Computed values

monoclinic Lu2C2N4O (C2/c), (001) biaxial strain, ε = -1%
functional: r²SCAN
calculated energy gap: 3.99 eV

trigonal calcium cadmium oxide (Ca2CdO3) (P-3m1), (10-10) face, 11.7 Å thick layer
functional: r2SCAN-L
calculated energy gap: 1.01 eV

hexagonal indium ruthenium arsenide (InRuAs) (P-62m)
functional: HSE06
calculated energy gap: 0.00 eV

orthorhombic lead cadmium sulfide (PbCd2S3) (Imm2), +4.5% axial strain along [001] at fixed cross-section
functional: HSE06
calculated energy gap: 2.58 eV

orthorhombic Pb2SrTe2Se (Immm)
functional: PBEsol
calculated energy gap: 1.03 eV

ZnMn2CrO6 (R3)
functional: TM
calculated energy gap: 0.00 eV

tetragonal lithium lanthanum nickel germanide (LiLa2Ni4Ge3) (P4mm)
functional: r²SCAN
calculated energy gap: 0.00 eV

trigonal VNb2Se2S4 (P3m1)
functional: HSE06
calculated energy gap: 0.00 eV

hexagonal intermetallic Y3IrIn5 (P-62m)
functional: r²SCAN
calculated energy gap: 0.00 eV

chalcopyrite ZnSnP2 (I-42d)
functional: an optimally tuned hybrid with spin-orbit coupling
calculated energy gap: 1.62 eV
measured: band gap = 1.45 eV (chalcopyrite, 300 K, direct, undoped)

tetragonal Rh2Ba2GeSi (P4mm)
functional: HSE06
calculated energy gap: 0.00 eV

HgZnGa3As3Se2 (Cm)
functional: r²SCAN
calculated energy gap: 0.68 eV